r2SCAN with HSE06 band edges run on Ag2Ga2TeS3 [C2], Ga on Ag's site (remark: further charges may be stable) finished: ZPL (h⁺ capture at q = 0) = 0.97 eV, Franck-Condon shift dFC for capture of a hole by a center of charge 0 = 0.47 eV, mean phonon energy Eph for capture of a hole by the 0 charge state = 18 meV, lower bound on the HR factor for hole capture at charge 0 = 25.5, classical energy barrier for hole capture by multiphonon emission at charge 0 = 0.14 eV, peak emission energy Eem for hole capture at charge 0 (if radiative) = 0.51 eV
r2SCAN with HSE06 band edges run on BaAg2O2 [I41/amd, no. 141], Ag(Ba) defect (remark: further charges may be stable) finished: ZPL (h⁺ capture at q = -3) = 2.80 eV, Franck-Condon shift dFC for capture of a hole by a center of charge -3 = 0.58 eV, mean phonon energy Eph for capture of a hole by the -3 charge state = 29 meV, lower bound on the HR factor for hole capture at charge -3 = 20.4, classical energy barrier for hole capture by multiphonon emission at charge -3 = 2.12 eV, peak emission energy Eem for hole capture at charge -3 (if radiative) = 2.22 eV
r2SCAN with HSE06 band edges run on post-titanite CaGe2O5, O(i) defect (remark: further charges may be stable) finished: ZPL (h⁺ capture at q = -1) = 2.78 eV, Franck-Condon shift dFC for capture of a hole by a center of charge -1 = 2.14 eV
r2SCAN with HSE06 band edges run on rock-salt SrO [Fm-3m, no. 225], V(O) defect (remark: further charges may be stable) finished: E_ZPL (electron capture, initial charge +2) = 2.60 eV, relaxation energy E_rel (electron capture, initial charge +2) = 0.80 eV, mean energy of the phonons coupled to electron capture by a center of charge +2 = 43 meV, lower bound on the Huang–Rhys factor S for electron capture in charge state +2 = 18.5, classical CC-diagram barrier to nonradiative electron trapping by a defect of charge +2 = 1.00 eV, PL band maximum ħω_max for radiative capture of a CBM electron in charge state +2 = 1.79 eV
r2SCAN with HSE06 band edges run on KZr(HPO4)(PO4) [P2/c], interstitial K (remark: further charges may be stable) finished: ZPL (h⁺ capture at q = 0) = 4.80 eV, Franck-Condon shift dFC for capture of a hole by a center of charge 0 = 1.32 eV, mean phonon energy Eph for capture of a hole by the 0 charge state = 100 meV, classical energy barrier for hole capture by multiphonon emission at charge 0 = 2.30 eV, peak emission energy Eem for hole capture at charge 0 (if radiative) = 3.48 eV, spectral width of the emission at T = 300 K (h⁺ capture, initial q = 0) = 0.87 eV
r2SCAN with HSE06 band edges run on MgTa2O6 [Pbcn, no. 60], F(O) defect, 8d site (0.08, 0.12, 0.59) finished: ZPL (h⁺ capture at q = 0) = 4.35 eV, Franck-Condon shift dFC for capture of a hole by a center of charge 0 = 1.09 eV, mean phonon energy Eph for capture of a hole by the 0 charge state = 74 meV, lower bound on the HR factor for hole capture at charge 0 = 14.7, classical energy barrier for hole capture by multiphonon emission at charge 0 = 2.42 eV, peak emission energy Eem for hole capture at charge 0 (if radiative) = 3.25 eV
r2SCAN with HSE06 band edges run on GaAl3P4 [P-43m, no. 215], P(Ga) defect finished: E_ZPL (electron capture, initial charge +2) = 1.18 eV, relaxation energy E_rel (electron capture, initial charge +2) = 0.25 eV, mean energy of the phonons coupled to electron capture by a center of charge +2 = 39 meV, lower bound on the Huang–Rhys factor S for electron capture in charge state +2 = 6.3, classical CC-diagram barrier to nonradiative electron trapping by a defect of charge +2 = 0.88 eV, PL band maximum ħω_max for radiative capture of a CBM electron in charge state +2 = 0.93 eV
r2SCAN+rVV10 with HSE06 band edges run on Ca4As3 [Pbam, no. 55], Se(As) defect, lattice site 8i, frac. coords [0.16, 0.18, 0.23] (remark: further charges may be stable) finished: ZPL (h⁺ capture at q = 0) = 0.84 eV, Franck-Condon shift dFC for capture of a hole by a center of charge 0 = 0.53 eV, mean phonon energy Eph for capture of a hole by the 0 charge state = 22 meV, lower bound on the HR factor for hole capture at charge 0 = 24.0, classical energy barrier for hole capture by multiphonon emission at charge 0 = 0.04 eV
r2SCAN with HSE06 band edges run on fergusonite LaNbO4 [C2/c, no. 15], V(Nb) defect finished: E_ZPL (electron capture, initial charge -1) = 2.80 eV, relaxation energy E_rel (electron capture, initial charge -1) = 1.29 eV, mean energy of the phonons coupled to electron capture by a center of charge -1 = 100 meV, classical CC-diagram barrier to nonradiative electron trapping by a defect of charge -1 = 0.44 eV, PL band maximum ħω_max for radiative capture of a CBM electron in charge state -1 = 1.51 eV, PL band width W(300 K) for electron capture by the -1 state = 0.87 eV
r2SCAN with HSE06 band edges run on wurtzite ZnO, Si(O) defect (remark: further charges may be stable) finished: ZPL (h⁺ capture at q = +2) = 1.62 eV, Franck-Condon shift dFC for capture of a hole by a center of charge +2 = 0.75 eV, mean phonon energy Eph for capture of a hole by the +2 charge state = 48 meV, lower bound on the HR factor for hole capture at charge +2 = 15.6, peak emission energy Eem for hole capture at charge +2 (if radiative) = 0.87 eV
r2SCAN with HSE06 band edges run on β-TaON [P21/c, no. 14], C(N) defect finished: E_ZPL (electron capture, initial charge 0) = 1.91 eV, relaxation energy E_rel (electron capture, initial charge 0) = 0.57 eV, mean energy of the phonons coupled to electron capture by a center of charge 0 = 62 meV, lower bound on the Huang–Rhys factor S for electron capture in charge state 0 = 9.1, classical CC-diagram barrier to nonradiative electron trapping by a defect of charge 0 = 0.80 eV, PL band maximum ħω_max for radiative capture of a CBM electron in charge state 0 = 1.35 eV
r2SCAN with HSE06 band edges run on Ag2Cd3P10 [R3m, no. 160], Se(P) defect, on the 9b lattice site at 0.18, 0.82, 0.24 finished: ZPL (h⁺ capture at q = 0) = 1.23 eV, Franck-Condon shift dFC for capture of a hole by a center of charge 0 = 0.28 eV, mean phonon energy Eph for capture of a hole by the 0 charge state = 23 meV, lower bound on the HR factor for hole capture at charge 0 = 12.4, classical energy barrier for hole capture by multiphonon emission at charge 0 = 0.80 eV, peak emission energy Eem for hole capture at charge 0 (if radiative) = 0.95 eV
r2SCAN with HSE06 band edges run on sillenite Bi12GeO20, Ge(i) defect finished: E_ZPL (electron capture, initial charge +4) = 1.89 eV, classical CC-diagram barrier to nonradiative electron trapping by a defect of charge +4 = 0.02 eV
r2SCAN+rVV10 with HSE06 band edges run on CdMoTeO6 [P-421m], Cd on Te's site finished: E_ZPL (electron capture, initial charge 0) = 2.27 eV, classical CC-diagram barrier to nonradiative electron trapping by a defect of charge 0 = 0.00 eV
r2SCAN with HSE06 band edges run on Bi4Ti3O12 [Pc, no. 7], V(O) defect, Wyckoff position 2a (0.57, 0.46, 0.67) (remark: further charges may be stable) finished: ZPL (h⁺ capture at q = 0) = 2.75 eV, Franck-Condon shift dFC for capture of a hole by a center of charge 0 = 0.94 eV, mean phonon energy Eph for capture of a hole by the 0 charge state = 47 meV, classical energy barrier for hole capture by multiphonon emission at charge 0 = 0.88 eV, peak emission energy Eem for hole capture at charge 0 (if radiative) = 1.82 eV, spectral width of the emission at T = 300 K (h⁺ capture, initial q = 0) = 0.58 eV
r2SCAN with HSE06 band edges run on CsNaTiO3 [Cmcm, no. 63], O(i) defect finished: ZPL (h⁺ capture at q = -1) = 2.89 eV, Franck-Condon shift dFC for capture of a hole by a center of charge -1 = 1.98 eV, peak emission energy Eem for hole capture at charge -1 (if radiative) = 0.90 eV, spectral width of the emission at T = 300 K (h⁺ capture, initial q = -1) = 0.82 eV